First-principles data

According to r2SCAN meta-GGA, SnHg$_5$SeTe$_5$ (Pm) has an average distance from the Hg site to its 6 nearest neighbors of 3.094 angstrom.